Computed values

1. a-S82Si18: HSE06 hybrid DFT (remark: a learned potential made the glass) theoretical Eg (without band tails) 3.535 eV
2. SrCoGe2O6 (C2/c): r2SCAN+U square root of the per-axis mean-square displacement (MSD) of Sr at 298 K 0.084 Å, square root of the per-axis mean-square displacement (MSD) of Co at 298 K 0.076 Å, square root of the per-axis mean-square displacement (MSD) of Ge at 298 K 0.068 Å, square root of the per-axis mean-square displacement (MSD) of O at 298 K 0.087 Å
3. Pt(100) deposited on TbZn(100), coincidence cell 2: r2SCAN+rVV10 interfacial work of separation 5.16 J/m², shortest film–substrate distance 2.54 Å, CPD 2.66 eV
4. manganese tin iodide MnSnI4 (C2/m): r2SCAN+U+rVV10 intralayer electron effective mass 0.35 m0, density-of-states mass of conduction electrons 1.3 m0, effective DOS Nc (T = 300 K) 3.5e+19 per cm³, ΔE to next CB (same spin) 0.05 eV, valence-band hole effective mass 0.67 m0, hole mass mh along the layers 0.58 m0
5. Mg3Pd4In (I4/mmm): r2SCAN meta-GGA mean Bader charge on magnesium atoms 1.59 e, mean Bader charge on palladium atoms -1.30 e, mean Bader charge on indium atoms 0.44 e
6. SSe3Zn4 (P-43m), holes: PBEsol on HSE06 bands + spin-orbit coupling high-energy cut-off of the phonon spectrum 37 meV
7. Mg3ZnO2S2 (C2): DFT-LDA energy relative to the composition-weighted average of Zn2OS and Mg2OS in their I-42d forms -0.633 meV per atom
8. magnesium hafnium tungsten oxide MgHfWO6 (P42nm), holes: HSE06 + spin-orbit coupling highest power factor normalised by the relaxation time at 300 K 5.9 ×10¹⁰ W/(m K² s), highest power factor normalised by the relaxation time at 600 K 15 ×10¹⁰ W/(m K² s), highest power factor normalised by the relaxation time at 900 K 24 ×10¹⁰ W/(m K² s)